Simulation summary

We ran r²SCAN on monoclinic TiIrZn$_2$ in P2$_1$/m and found that its distance to the convex hull is 40 meV/atom, its cohesive energy is 4.19 eV/atom, its electronic DOS g(E$_F$) is 0.37 per eV per atom, its unrenormalized Sommerfeld coefficient γ$_0$ is 3.48 mJ/(mol K²), its mass density is 10.74 g/cm³ and its formation enthalpy with spin-orbit coupling is -0.493 eV/atom.

When orthorhombic ScZnGe in Pnma is calculated with r²SCAN, the distance to the convex hull is 20 meV/atom, the cohesive energy is 3.73 eV/atom, the electronic DOS g(E$_F$) is 0.60 per eV per atom, the unrenormalized Sommerfeld coefficient γ$_0$ is 4.26 mJ/(mol K²) and the mass density is 5.86 g/cm³.

We ran r²SCAN on tetragonal BaMgCuSn$_2$ in I$\bar{4}$m2 and found that its distance to the convex hull is 68 meV/atom, its cohesive energy is 3.26 eV/atom, its electronic DOS g(E$_F$) is 0.27 per eV per atom, its unrenormalized Sommerfeld coefficient γ$_0$ is 3.20 mJ/(mol K²), its mass density is 5.80 g/cm³ and its formation enthalpy with spin-orbit coupling is -0.431 eV/atom.

We ran r²SCAN on orthorhombic Cu$_2$AgAu$_4$ in Pbam and found that its distance to the convex hull is 78 meV/atom, its cohesive energy is 3.46 eV/atom, its electronic DOS g(E$_F$) is 0.30 per eV per atom, its unrenormalized Sommerfeld coefficient γ$_0$ is 4.90 mJ/(mol K²), its mass density is 14.62 g/cm³ and its formation enthalpy with spin-orbit coupling is 0.015 eV/atom.

We ran r²SCAN on orthorhombic Ba$_2$Ag$_5$Zn$_5$ in Amm2 and found that its distance to the convex hull is 5 meV/atom, its cohesive energy is 2.37 eV/atom, its electronic DOS g(E$_F$) is 0.48 per eV per atom, its unrenormalized Sommerfeld coefficient γ$_0$ is 13.6 mJ/(mol K²) and its mass density is 7.35 g/cm³.

We ran r²SCAN on LaCo2Zn9 in I41/amd and found that its distance to the convex hull is 42 meV/atom, its cohesive energy is 2.42 eV/atom, its electronic DOS g(E$_F$) is 0.44 per eV per atom, its unrenormalized Sommerfeld coefficient γ$_0$ is 12.6 mJ/(mol K²) and its mass density is 7.69 g/cm³.

When orthorhombic ordered Mg$_{0.5}$Zn$_{0.5}$Ga$_7$ in Cmmm is calculated with r²SCAN, the distance to the convex hull is 126 meV/atom, the cohesive energy is 2.59 eV/atom, the electronic DOS g(E$_F$) is 0.36 per eV per atom, the unrenormalized Sommerfeld coefficient γ$_0$ is 6.72 mJ/(mol K²) and the mass density is 6.27 g/cm³.

When CrSb2O2Se3 in I4/mmm is calculated with r²SCAN, the distance to the convex hull is 373 meV/atom, the cohesive energy is 3.42 eV/atom, the electronic DOS g(E$_F$) is 0.48 per eV per atom, the unrenormalized Sommerfeld coefficient γ$_0$ is 9.12 mJ/(mol K²), the mass density is 6.54 g/cm³ and the formation enthalpy with spin-orbit coupling is -0.681 eV/atom.